Simulation summary

Task: estimate the r²SCAN result for PtSi2 (Fm-3m).
Answer: unit-cell volume (12 atoms) 191.5 Å³

Q: What does r²SCAN give for RuAlO3 (R-3)?
A: The unit cell volume (hexagonal axes, Z = 6) is 288.2 Å³.

Task: estimate the optB86b-vdW result for As (Cmce).
Answer: cell volume V 183.6 Å³ and number of atoms in the cell 8

Q: What does PET-MAD-S 1.6 (machine-learned potential) give for SrCaNCl (P6<sub>3</sub>mc, no. 186)?
A: The cell volume V is 168.7 Å³ and the number of atoms in the cell is 8.